Calculated properties

[r2SCAN+rVV10] Gd3MgO (Pm-3m): interfacial adhesion work W_adh with Mg(0001) at the r²SCAN+rVV10 level = 1.63 J m-2, W_ad/W_coh with Mg(0001) (r²SCAN+rVV10) = 1.15